{"formula": "In3Ga2AlAs6", "sg": "Cm", "xc": "PET-OMAD-S (machine-learned potential)", "unit cell volume (24 atoms) [Å³]": 610.4}
{"formula": "Y4Hf3Zr3O18", "sg": "Cm", "xc": "MACE-MPA-0 (machine-learned potential)", "unit cell volume [Å³]": 812.8, "number of atoms in the cell": 56}
{"formula": "ZrSSe", "sg": "P3m1", "xc": "PBE+D3(BJ)", "conventional cell volume [Å³]": 139.8, "number of formula units Z": 2}
{"formula": "HfTiRh4Zn2", "sg": "P4/mmm", "xc": "r²SCAN", "unit cell volume (8 atoms) [Å³]": 115.6}
{"formula": "Ni2HfMnO6", "sg": "R3", "xc": "PET-OMat-S (machine-learned potential)", "remark": "not the ground state", "volume of the unit cell (hexagonal axes, 30 atoms) [Å³]": 319.9}
{"formula": "W2MoN3", "sg": "P-6m2", "xc": "SevenNet-0 (machine-learned potential)", "cell volume [Å³]": 62.38, "number of formula units Z": 1}
{"formula": "Ti3ZnC", "sg": "Pm-3m", "xc": "PBEsol", "unit cell volume [Å³]": 69.97, "number of atoms in the cell": 5, "volume per atom [Å³]": 13.99}
{"formula": "Pu4ZrO10", "sg": "R-3m", "xc": "r2SCAN+U", "cell volume (hexagonal axes, 45 atoms) [Å³]": 574.6}
{"formula": "Y2Pd5Si2", "sg": "P4/mmm", "xc": "MACE-MPA-0 (machine-learned potential)", "unit cell volume (Z = 1) [Å³]": 156.7, "volume per atom [Å³]": 17.41}
{"formula": "FePd3", "sg": "P4/mmm", "xc": "LDA", "cell volume [Å³]": 54.37, "number of formula units Z": 1, "volume per atom [Å³]": 13.59}
{"formula": "Ti3Mo2", "sg": "R-3m", "xc": "EAM (force field)", "unit cell volume (hexagonal axes, Z = 3) [Å³]": 252.1}
{"formula": "C16H28AgN2O2", "sg": "C2/c", "xc": "r2SCAN+D3(BJ)", "volume of the unit cell [Å³]": 1700, "number of atoms in the cell": 196}
{"formula": "BeB2C2", "sg": "Pnnm", "xc": "PBEsol", "unit cell volume [Å³]": 73.37, "number of formula units Z": 2}
{"formula": "LaCo2Ga", "sg": "R-3m", "xc": "HSE06", "unit cell volume (hexagonal axes, Z = 3) [Å³]": 246.7}
{"formula": "Mn6Al9Si", "sg": "P4/mmm", "xc": "r²SCAN", "cell volume [Å³]": 221.4, "number of formula units Z": 1}
{"formula": "VHfTaC3", "sg": "P-3m1", "xc": "PBE", "unit cell volume [Å³]": 131.5, "number of formula units Z": 2}
{"formula": "LiBi4Nb3O14", "sg": "C2/c", "xc": "r2SCAN+D3(BJ)", "unit cell volume [Å³]": 1186, "number of formula units Z": 4}
{"formula": "Ba2PtAl", "sg": "R3m", "xc": "r²SCAN", "unit cell volume (hexagonal axes) [Å³]": 464.6, "number of atoms in the cell": 12}
{"formula": "Bi2Se3", "sg": "P21/m", "xc": "PET-OMat-S (machine-learned potential)", "unit cell volume [Å³]": 329.5, "number of formula units Z": 2}
{"formula": "MgSnSe2", "sg": "R-3m", "xc": "PBEsol", "volume of the conventional unit cell (hexagonal axes, 12 atoms) [Å³]": 283.3}
{"formula": "HgBe4S2Te3", "sg": "R3m", "xc": "PET-OMAD-S (machine-learned potential)", "unit cell volume (hexagonal axes, Z = 3) [Å³]": 619.2}
{"formula": "1T-vanadium ditelluride", "xc": "r2SCAN+rVV10", "cell volume V (3 atoms) [Å³]": 78.13}
{"formula": "Pb2In2O5", "sg": "Immm", "xc": "PBEsol", "cell volume V (Z = 2) [Å³]": 436.0}
{"formula": "MgPd3Ag2", "sg": "P-3m1", "xc": "MS0", "conventional cell volume [Å³]": 93.63, "number of formula units Z": 1, "volume per atom [Å³]": 15.61}
{"formula": "V2Mo2O11", "sg": "C2/m", "xc": "r2SCAN+U", "volume of the conventional unit cell [Å³]": 404.4, "number of atoms in the cell": 30, "volume per atom [Å³]": 13.48}
{"formula": "BaSrS2", "sg": "R-3m", "xc": "r2SCAN+rVV10", "unit cell volume (hexagonal axes, 12 atoms) [Å³]": 358.3}
{"formula": "Cd2BiCl", "sg": "R3m", "xc": "PBEsol", "unit-cell volume (hexagonal axes, 12 atoms) [Å³]": 408.1}
{"formula": "cadmium germanium nitride", "sg": "I-42d", "xc": "vdW-DF-cx", "conventional cell volume [Å³]": 213.7, "number of formula units Z": 4}
{"formula": "Th2Hf2P2O5", "sg": "I4/mmm", "xc": "r²SCAN", "unit-cell volume [Å³]": 387.9, "number of atoms in the cell": 22}
{"formula": "Hf3ZrTi2N6", "sg": "Pm", "xc": "PET-OMat-S (machine-learned potential)", "unit cell volume (Z = 1) [Å³]": 133.6}
{"formula": "Zn6S3SeTe2", "sg": "P3m1", "xc": "Stillinger-Weber (force field)", "unit cell volume (12 atoms) [Å³]": 279.5}
{"formula": "MoO3", "sg": "P6/mmm", "xc": "PBEsol", "unit cell volume (Z = 1) [Å³]": 42.15, "volume per atom [Å³]": 10.54}